DFT results

crystal	space group	functional	result
Y6Zn5Sn	#71	DFT-r2SCAN	convex hull distance ΔE_hull 45 meV atom⁻¹; atomisation energy per atom 3.40 eV per atom; electronic DOS g(EF) 0.78 per eV per atom; γ_band 22.2 mJ/(mol K²); volumetric mass density 5.81 g/cc; ΔHf (incl. SOC) -0.459 eV per atom
SrIr4Si3	#123	DFT-r2SCAN	convex hull distance ΔE_hull 28 meV atom⁻¹; atomisation energy per atom 6.34 eV per atom; electronic DOS g(EF) 0.35 per eV per atom; γ_band 6.56 mJ/(mol K²); volumetric mass density 11.78 g/cc; ΔHf (incl. SOC) -0.774 eV per atom
In3BP4	#115	PET-OMAD-S (machine-learned potential)	minimum optical phonon frequency ω_min at the Γ point (imaginary modes negative) 50.20 cm-1; average linear CTE at room temperature 5.735 ×10⁻⁶ K⁻¹; average Grüneisen parameter at room temperature 0.790; molar heat capacity at constant pressure and 300 K 174.72 J/(mol K); S_298.15 224.56 J/(mol K)
Pb2MgCrO6	#87	PBEsol+DMFT	electronic specific heat coefficient Cel/T 6.87 mJ/(mol K²)